DFT results

r2SCAN+rVV10 gives orthorhombic Na5Br4Cl [Immm, orthorhombic] a unit cell volume (20 atoms) of 496.8 Å³.
LDA gives rhombohedral SnC3Si [R3m, rhombohedral] a volume of the unit cell (hexagonal axes, Z = 6) of 345.2 Å³.
PBE gives hexagonal Bi [P63/mmc, hexagonal] a conventional cell volume of 63.11 Å³ and a number of atoms in the cell of 2.
r²SCAN gives ZrFe3 [P63/mmc] a volume of the conventional unit cell of 114.9 Å³, a number of formula units Z of 2 and a volume per atom of 14.36 Å³.
r²SCAN predicts that InGaN2 [Cm] has a cell volume of 320.6 Å³, a number of formula units Z of 6 and a volume per atom of 13.36 Å³.
r²SCAN predicts that RbPb2F5 [Cccm] has a unit-cell volume of 659.2 Å³, a number of formula units Z of 4 and a volume per atom of 20.60 Å³.
MACE-MPA-0 (machine-learned potential) gives β′-AuZn a unit cell volume (2 atoms) of 32.31 Å³ and a volume per atom of 16.16 Å³.
r²SCAN gives rhombohedral La3Ni8Rh [R-3m, rhombohedral] a unit-cell volume (hexagonal axes) of 555.1 Å³, a number of formula units Z of 3 and a volume per atom of 15.42 Å³.
WC gives cubic BaSnO3 [Pm-3m, cubic] a unit cell volume of 71.73 Å³, a number of formula units Z of 1 and a volume per atom of 14.35 Å³.
r²SCAN predicts that orthorhombic GeSi3 [Cmme, orthorhombic] has a conventional cell volume of 350.8 Å³, a number of formula units Z of 4 and a volume per atom of 21.92 Å³.
PBEsol predicts that monoclinic Fe3S4 [C2/m, monoclinic] has a unit-cell volume of 175.6 Å³ and a number of formula units Z of 2.
r²SCAN gives tetragonal SrAu2S2 [I41/amd, tetragonal] a unit cell volume of 488.6 Å³ and a number of atoms in the cell of 20.
PBEsol gives monoclinic In3Au2Sb2P3 [Cm, monoclinic] a cell volume V (Z = 2) of 427.8 Å³.
LDA gives hexagonal NaS [P-6m2, hexagonal] a conventional cell volume of 84.85 Å³, a number of atoms in the cell of 4 and a volume per atom of 21.21 Å³.
B3LYP predicts that cubic MgK2ZnH6 [Fm-3m, cubic] has a unit cell volume (40 atoms) of 494.6 Å³.
PBEsol gives CsCl-type YZn a cell volume of 43.64 Å³, a number of formula units Z of 1 and a volume per atom of 21.82 Å³.
LDA gives orthorhombic CaO2 [Cmcm, orthorhombic] (remark: doubtful: it relaxed to a cell whose proportions differ from the given one's by over 8%) a unit cell volume of 155.8 Å³ and a number of formula units Z of 4.
rev-vdW-DF2 predicts that Ge2SiC [P-6m2] has a unit cell volume of 82.48 Å³ and a number of formula units Z of 1.
r²SCAN gives purple plague (AuAl2) [Fm-3m, cubic] a volume of the conventional unit cell of 217.1 Å³ and a number of formula units Z of 4.
r2SCAN+rVV10 gives rhombohedral Pb2PoSe [R-3m, rhombohedral] a unit cell volume (hexagonal axes, 24 atoms) of 778.8 Å³.
PET-OMat-S+D3(BJ) (machine-learned potential) predicts that tetragonal ScAl4N5 [I-4m2, tetragonal] has a unit-cell volume of 223.1 Å³ and a number of formula units Z of 2.
PBEsol gives hexagonal NbSi2 a cell volume V (Z = 3) of 129.5 Å³.
r²SCAN predicts that orthorhombic BaSn2O3 [Imma, orthorhombic] has a conventional cell volume of 516.0 Å³, a number of atoms in the cell of 24 and a volume per atom of 21.50 Å³.
r²SCAN gives orthorhombic Zn2AlSbS2 [Cmc21, orthorhombic] a unit cell volume (Z = 4) of 539.5 Å³.
r²SCAN predicts that orthorhombic Cu2GeS2Se [Imm2, orthorhombic] has a cell volume V (Z = 2) of 232.0 Å³.
r²SCAN gives hexagonal Ti2AlN [P63/mmc, hexagonal] a cell volume V (8 atoms) of 104.8 Å³.
SevenNet-0 (machine-learned potential) predicts that Y2Cu2Al [Cmmm] has a unit cell volume (10 atoms) of 203.3 Å³.
PBEsol predicts that hexagonal Ni2In has a cell volume V (Z = 2) of 81.99 Å³.
r²SCAN predicts that monoclinic Li2Pd3Pt [C2/m, monoclinic] has a volume of the unit cell of 170.2 Å³ and a number of atoms in the cell of 12.
LDA predicts that cubic LuRu [Pm-3m, cubic] has a volume of the unit cell (2 atoms) of 34.38 Å³.
r²SCAN predicts that hexagonal Hf6ZnSb2 [P-62m, hexagonal] has a unit cell volume (Z = 1) of 189.1 Å³.
HSE12s predicts that tetragonal CdAg [I41/amd, tetragonal] has a unit-cell volume (Z = 4) of 154.5 Å³.